Simulation summary

Compound, Symmetry, Functional, Remark, Result
UAu₂Sn, R-3m, BEEF-vdW, -, magnetic moment 0.00 μB/formula unit
MgGa₂GeN₄, I-42m, r2SCAN meta-GGA, -, magnetic moment 0.00 μB/formula unit
ZnMo₂O₄, C2/c, r2SCAN meta-GGA, -, net moment 0.00 μB/formula unit
Zr2MnCo4SnSb2, P3m1, r2SCAN meta-GGA, the magnetic order is undecided, net magnetic moment 5.0 μB per formula unit
Ca2Cu3O4Cl2, I4/mmm, DFT-LDA, -, total spin moment per formula unit 0.49 μB
Rb3Fe2Cl9, P-3m1, r2SCAN+U+rVV10, -, total spin moment 0.00 μB/formula unit
Cs₂GeBr₄, I4/mmm, HSEsol, -, net moment 0.00 μB/formula unit
ScZr2N3, C2/m, r2SCAN meta-GGA, -, magnetic moment per formula unit 0.00 μB
Sr₄Zn₃Ge, Pmm2, r2SCAN meta-GGA, -, net magnetic moment 0.00 μB per formula unit
Zn₃RuO₅, P6₃/mmc, r2SCAN meta-GGA, the magnetic order is undecided, magnetic moment per formula unit 1.77 μB
CsMnIrH₆, P2₁2₁2₁, r2SCAN meta-GGA, -, total spin moment per formula unit 0.00 μB
Li₂CrI₄, C2/m, HSE06 hybrid DFT, -, total spin moment 0.00 μB per formula unit
BaNi5Ga3, Pmm2, r2SCAN meta-GGA, -, magnetic moment 0.00 μB per formula unit
Bi₂Pd₅O₈, P-4m2, r2SCAN+rVV10, -, net magnetic moment 0.00 μB per formula unit
Mg₃Mn₄Fe₉As₈, P4mm, r2SCAN meta-GGA, -, net magnetic moment 7.4 μB/formula unit
PbMn₄Se₂Te₃, I-4m2, DFT (PBEsol), another spin order may be lower, total magnetic moment per formula unit 19.40 μB
Re₂Se₃Te, P3m1, PBE+D3(BJ), -, total magnetic moment 0.05 μB/formula unit
Tl2ZnCl4, I-42m, r2SCAN meta-GGA, -, total magnetic moment 0.00 μB per formula unit
Ba₃Sb₂P₄, P2₁/c, r2SCAN meta-GGA, -, magnetic moment 0.00 μB per formula unit
RbH₃C₄O₄Cl₄, P-1, HSE06+D3, -, net magnetic moment 0.00 μB/formula unit
TaV₂C₃, P-6m2, HSE06 hybrid DFT, another spin order may be lower, net moment per formula unit 2.50 μB
BaLa₂NiO₅, Immm, r2SCAN+U, -, magnetic moment 0.00 μB/formula unit
TiNi7, P-6m2, PBEsol+SOC, -, total spin moment 1.13 μB/formula unit
Y2Hf2Cu2O, I4/mmm, r2SCAN meta-GGA, -, net moment 0.00 μB/formula unit